We ran DD-r2SCANH with spin-orbit coupling on trigonal LaSbSiO6 (space group P312) and found that its lowest direct band-to-band transition energy minus band gap in DD-r2SCANH is 0.16 eV.
When ilmenite-type TlSbO3 is calculated with r2SCAN+rVV10, the calculated density is 7.21 g cm⁻³, the energy relative to competing phases is -82 meV/atom and the cohesive energy E_c is 4.17 eV per atom.
When monoclinic CsRbLi2Mg2O4 (space group Cm) is calculated with r2SCAN, the total (electronic + ionic) dielectric constant is 10.1.
When orthorhombic Sc4Ni13C4 (space group Cmmm) is calculated with r2SCAN, the Sc 3d partial density of states at the Fermi level per eV per Sc atom is 0.32, the Ni 3d partial density of states at the Fermi level per eV per Ni atom is 0.50 and the C 2p partial density of states at the Fermi level per eV per C atom is 0.21.
We ran HSE06 + SOC on p-type conduction in monoclinic SiO2 (space group P21/c) and found that its thermoelectric power (TEP) at room temperature with doping of 1e+18 per cubic centimetre is 645 uV/K, its thermoelectric power (TEP) at room temperature with doping of 1e+19 per cubic centimetre is 447 uV/K, its thermoelectric power (TEP) at room temperature with doping of 1e+20 per cubic centimetre is 256 uV/K and its thermoelectric power (TEP) at room temperature with doping of 1e+21 per cubic centimetre is 112 uV/K.
We ran HSE06 on monoclinic In3CrO6 (space group P21/c) and found that its magnitude of the largest Cr magnetic moment within atomic spheres is 2.44 μ_B.
When SrLaY2Co (space group P4/mmm) is calculated with r2SCAN, the NN La–Co separation is 2.70 Å, the NN Y–Co separation is 2.78 Å and the NN Sr–Y separation is 3.88 Å.
We ran MACE-MPA-0+D3(BJ) (machine-learned potential) on triclinic CuV2O6 (space group P-1) (+1% [001] uniaxial strain, lateral dimensions fixed) and found that its strain-induced change in total energy is 0.385 meV/atom and its uniaxial stress σ (positive in tension) is 1.014 GPa.
We ran r2SCAN on YTa6Sn6 (space group P6/mmm) and found that its maximum ρλ over the transport axes is 83.9 ×10⁻¹⁶ Ω m².
When monoclinic Cu2Au3Ga2 (space group C2/m) is calculated with r2SCAN, the unscreened plasma frequency is 6.73 eV, the rms Fermi velocity ⟨v_F²⟩^(1/2) is 9.77 ×10⁵ m/s, the resistivity–mean free path product (ρλ) is 11.4 ×10⁻¹⁶ Ω m², the lowest free-carrier plasma energy is 6.47 eV, the ħω_p (max) is 7.16 eV and the ρ_0λ along the best axis is 10.4 ×10⁻¹⁶ Ω m².
We ran r2SCAN+rVV10 on orthorhombic Fe2CH4S3 (space group Cmcm) and found that its highest magnetic moment on any atom is 2.98 μ_B and its saturation magnetic polarisation J_s is 0.00 T.
When rhombohedral CsGa7 (space group R-3m) is calculated with r2SCAN, the volume-normalized absorption cross section of a small nanosphere in water (400–700 nm) is 8.2 μm²/μm³ and the volume-normalized absorption cross section of a small nanosphere in water (700–1350 nm) is 2.2 μm²/μm³.
We ran r2SCAN on monoclinic Pb2HgO2(SO4) (space group C2) and found that its energy above the hull (EAH) is 33 meV/atom, its cohesive energy E_c is 3.89 eV per atom, its calculated density is 7.34 g cm⁻³ and its energy of formation including the spin-orbit interaction is -1.218 eV per atom.
We ran r2SCAN on orthorhombic RhPdGe2 (space group Pmn21) and found that its NN Pd–Ge separation is 2.44 Å and its NN Rh–Ge separation is 2.49 Å.
When a-SiBOxNy (Si:B = 63:37, O:N = 48:52) is calculated with r2SCAN+rVV10 (remark: a learned potential made the glass), the ion-clamped dielectric constant is 3.02 and the zero-frequency dielectric constant is 5.49.
We ran r2SCAN on orthorhombic Y3Cu9Al2 (space group Immm) and found that its bulk modulus is 106 GPa.